Computed values

B2 Ir1 W2 [P4/mbm] / r2SCAN / energy above hull: 64 meV/atom / cohesive energy: 7.40 eV/atom / states at Fermi level: 0.29 per eV per atom / unenhanced Sommerfeld coefficient: 3.40 mJ/(mol K²) / density: 17.09 g/cm³ / formation energy with spin-orbit coupling: -0.297 eV/atom
Ag3 Au4 Pd2 [C2/m] / r2SCAN / energy above hull: 10 meV/atom / cohesive energy: 3.50 eV/atom / states at Fermi level: 0.26 per eV per atom / unenhanced Sommerfeld coefficient: 5.49 mJ/(mol K²) / density: 14.54 g/cm³ / formation energy with spin-orbit coupling: -0.107 eV/atom
Ba3 Ga3 In8 [C2/m] / r2SCAN / energy above hull: 86 meV/atom / cohesive energy: 2.86 eV/atom / states at Fermi level: 0.43 per eV per atom / unenhanced Sommerfeld coefficient: 14.0 mJ/(mol K²) / density: 6.46 g/cm³
Co5 Fe3 [Amm2] / r2SCAN / energy above hull: 56 meV/atom / cohesive energy: 4.81 eV/atom / states at Fermi level: 0.66 per eV per atom / unenhanced Sommerfeld coefficient: 12.48 mJ/(mol K²) / density: 8.50 g/cm³
Cu4 Ga4 La3 [Immm] / r2SCAN / energy above hull: 35 meV/atom / cohesive energy: 4.00 eV/atom / states at Fermi level: 0.80 per eV per atom / unenhanced Sommerfeld coefficient: 20.6 mJ/(mol K²) / density: 6.92 g/cm³
Au3 Pt1 [I4/mmm] / r2SCAN / energy above hull: 28 meV/atom / cohesive energy: 3.96 eV/atom / states at Fermi level: 0.28 per eV per atom / unenhanced Sommerfeld coefficient: 2.64 mJ/(mol K²) / density: 19.3 g/cm³ / formation energy with spin-orbit coupling: 0.025 eV/atom
Au1 C2 Cr4 Ga1 [P-6m2] / r2SCAN / energy above hull: 48 meV/atom / cohesive energy: 4.47 eV/atom / states at Fermi level: 0.42 per eV per atom / unenhanced Sommerfeld coefficient: 7.84 mJ/(mol K²) / density: 8.49 g/cm³ / formation energy with spin-orbit coupling: -0.048 eV/atom
Ge1 Pt2 Si1 Y1 [P4/nmm] / r2SCAN / energy above hull: 0.0 meV/atom / cohesive energy: 5.87 eV/atom / states at Fermi level: 0.49 per eV per atom / unenhanced Sommerfeld coefficient: 5.75 mJ/(mol K²) / density: 10.82 g/cm³ / formation energy with spin-orbit coupling: -1.047 eV/atom
Co1 Ga1 [C2/m] / r2SCAN / energy above hull: 53 meV/atom / cohesive energy: 3.92 eV/atom / states at Fermi level: 0.38 per eV per atom / unenhanced Sommerfeld coefficient: 1.78 mJ/(mol K²) / density: 8.94 g/cm³
Au7 Ca3 Sn3 [P6_3/m] / r2SCAN / energy above hull: 15 meV/atom / cohesive energy: 3.66 eV/atom / states at Fermi level: 0.42 per eV per atom / unenhanced Sommerfeld coefficient: 12.9 mJ/(mol K²) / density: 10.88 g/cm³ / formation energy with spin-orbit coupling: -0.582 eV/atom
CuAsSe2 [Cm] / r2SCAN+rVV10 / energy above hull: 116 meV/atom / cohesive energy: 3.20 eV/atom / states at Fermi level: 0.09 per eV per atom / unenhanced Sommerfeld coefficient: 0.88 mJ/(mol K²) / density: 5.13 g/cm³
EuIr2Ga8 [Pbam] / r2SCAN / energy above hull: 4 meV/atom / cohesive energy: 4.07 eV/atom / states at Fermi level: 0.20 per eV per atom / unenhanced Sommerfeld coefficient: 5.2 mJ/(mol K²) / density: 9.50 g/cm³ / formation energy with spin-orbit coupling: -0.501 eV/atom